Computed values

Ni2Ga3 on a zinc oxide (0001) substrate was studied in r²SCAN with HSE06 band edges (remark: this method failed its lab check), where its electron barrier equals -0.33 eV and its hole barrier equals 2.83 eV.
CaCoP (space group No. 129) was studied in r²SCAN+rVV10, where its states at the Fermi level per eV per atom of its element (Ca 3d) equals 0.30, its states at the Fermi level per eV per atom of its element (Co 3d) equals 0.66 and its states at the Fermi level per eV per atom of its element (P 3p) equals 0.27.
Within DFT (r2SCAN), HfTa3Co2 (space group No. 42) is found to have a mean Bader basin volume (Hf) of 14.1 Å³, a mean Bader basin volume (Ta) of 16.9 Å³ and a mean Bader basin volume (Co) of 14.9 Å³.
KBiCd2F8 (space group Pmmm) was studied in DFT (r2SCAN), where its field gradient Vzz (K) equals 2.00 ×10²¹ V/m², its field gradient's asymmetry (K) equals 0.11, its quadrupole coupling size (K) equals 2.92 MHz, its highest NQR line (K) equals 1.46 MHz, its field gradient Vzz (Bi) equals 15.7 ×10²¹ V/m² and its field gradient's asymmetry (Bi) equals 0.14.
Within hybrid DFT (HSE06), zinc germanium diarsenide (space group No. 160) is found to have a calculated band gap of 0.00 eV. Experimentally, ZnGeAs2 (chalcopyrite, I-42d) has a band gap of 1.16 eV.
Sc2O2Se (space group No. 139) was studied in DFT (r2SCAN), where its shear modulus equals 30.8 GPa, its Young's modulus equals 84.2 GPa, its Poisson ratio equals 0.37, its density equals 4.52 g/cm³, its hydrostatic bulk modulus equals 105 GPa and its universal anisotropy index equals 33.
A (110) slab of PtAsP (space group No. 198) (terminated by As over Pt2AsP, from the bulk band edges) was studied in DFT (r2SCAN), where its surface ionization energy equals 5.20 eV.
Within DFT (r2SCAN), Li3AsSe4 (space group Pmn21) is found to have an energy above hull of 15 meV/atom, a cohesive energy of 3.05 eV/atom and a density of 3.55 g/cm³.
L21 TiCo2Al (ε_[110] = -1%, uniaxial) was studied in DFT (r2SCAN), where its lowest optical phonon at the zone centre (negative if imaginary) equals 236.1 cm⁻¹.
A Se_{i} center in In2TeSe4 (space group No. 87) was studied in hybrid DFT (HSE06) (remark: further charges may be stable), where its transition level above valence band (+2/0) equals 0.57 eV, its transition level below conduction band (+2/0) equals 1.48 eV, its transition level above valence band (0/-2) equals 1.83 eV and its transition level below conduction band (0/-2) equals 0.22 eV.
LaAsTe (space group No. 129) was studied in r²SCAN+rVV10, where its absorption of a small sphere in water (400 to 700 nm) equals 18 μm²/μm³ and its absorption of a small sphere in water (700 to 1350 nm) equals 9.2 μm²/μm³.
SiGe (space group No. 187) (-1.5% (10-10) biaxial strain) was studied in GLLB-SC, where its hole mass (harmonic mean over directions) equals 0.207 m_e.
TiMnCoSn (space group No. 216) (T/K = 600) was studied in DFT (r2SCAN), where its median free path (heat carriers) equals 5.8 nm, its median speed (heat carriers) equals 2.3 km/s and its median lifetime (heat carriers) equals 2.3 ps.
Within DFT (LDA), Y5ScGa2O2 (space group Amm2) (remark: doubtful: it includes the strain energy of another functional's geometry) is found to have a formation energy of -1.66 eV per atom.
Within r²SCAN+rVV10 with HSE06 band edges, monolayer SnS on Ti3C2Cl2 (remark: this method failed a lab check: a barrier's change between two contacts, against spectra) is found to have an electron barrier of 1.57 eV and a hole barrier of 0.572 eV.
Within r²SCAN+rVV10, a neutral V_{Mg} center in Ba2Mg15Al2 (space group No. 12) (at the Mg-rich extreme) is found to have a formation energy of 0.99 eV.
Within DFT (r2SCAN), Zr6Co5Ni (space group No. 71) is found to have a resistivity times mean free path along worst axis of 17.7 ×10⁻¹⁶ Ω m² and a spin polarisation of current of 38 %.
Cu2PdO4 (space group No. 2) (T/K = 600) was studied in DFT (r2SCAN), where its lattice thermal conductivity (a) equals 7.7 W/(m K), its lattice thermal conductivity (b) equals 6.4 W/(m K) and its lattice thermal conductivity (c) equals 6.7 W/(m K).
A (100) slab of Na2PdP (space group No. 63) was studied in DFT (PBEsol), where its work function equals 2.38 eV.
Within r²SCAN+U, Mn3O5(OH) (space group No. 8) is found to have an energy above hull of 17 meV/atom and a density of 4.69 g/cm³.
Cmcm TiSi2(010) on Pnna GeAsSe(001) was studied in r²SCAN+rVV10, where its shortest distance across equals 2.59 Å and its interface dipole equals -0.79 eV.
Within r²SCAN and r²SCAN+rVV10, CdInPSe (space group No. 160) is found to have a largest Pockels coefficient of 3.99 pm/V, a largest n3r of 91.6 pm/V and a largest n3r over the permittivity along the field of 8.02 pm/V.
Within r²SCAN + spin-orbit coupling, Ti2InC (space group No. 194) (remark: The undoped crystal's own electrons and holes change the coefficient by 10 μV/K or more up to 10²¹ per cm³ at 300 K, up to 10²¹ at 600 K and up to 10²¹ at 900 K, and the second set's often at heavier doping and lower temperature too. Those values hang on the overlap, and on giving electrons and holes the same relaxation time. r2SCAN can close a real gap. HSE06 gives these bands no gap) is found to have a undoped Seebeck coefficient (300 K) of 7 μV/K, a undoped Seebeck coefficient (600 K) of 13 μV/K and a undoped Seebeck coefficient (900 K) of 19 μV/K.
Within DFT (r2SCAN), CdSbAs (space group No. 33) is found to have a volume of 31.4 Å³ per atom.